First-principles data

r2SCAN predicts that LiSr3RuO6 [R-3c] has a unit cell volume (hexagonal axes, Z = 6) of 893.0 Å³. MS0 predicts that Pt3Au2 [P-3m1] has a unit cell volume of 77.50 Å³ and a number of formula units Z of 1. PBE+D3(BJ) predicts that Ba3B [P63/mcm] has a unit cell volume (Z = 2) of 371.8 Å³. GAM predicts that Si2Ge3C [Cm] has a unit cell volume (12 atoms) of 217.8 Å³. LDA predicts that PbSe (lead(II) selenide) [P63/mmc] has a unit cell volume (Z = 2) of 111.2 Å³ and a volume per atom of 27.79 Å³. rVV10 gives 3R-niobium disulphide a unit cell volume (hexagonal axes) of 180.2 Å³ and a number of atoms in the cell of 9. r2SCAN gives InTeS2 [R-3m] a unit cell volume (hexagonal axes) of 306.8 Å³, a number of formula units Z of 3 and a volume per atom of 25.57 Å³. optB88-vdW predicts that ZrSeTe [R3m] has a unit cell volume (hexagonal axes, 9 atoms) of 259.9 Å³. PET-OMat-S+D3(BJ) (machine-learned potential) predicts that SiCl3 [R-3] has a unit cell volume (hexagonal axes) of 706.6 Å³, a number of formula units Z of 6 and a volume per atom of 29.44 Å³. MACE-MPA-0 (machine-learned potential) gives RbSn2N3O12 [R-3] a unit cell volume (hexagonal axes) of 1287 Å³, a number of atoms in the cell of 108 and a volume per atom of 11.91 Å³. PBEsol gives YHfB4 [P6/mmm] a unit cell volume (Z = 1) of 64.14 Å³. PBEsol predicts that Ag2SiSTe2 [Cmc21] has a unit cell volume (24 atoms) of 620.9 Å³.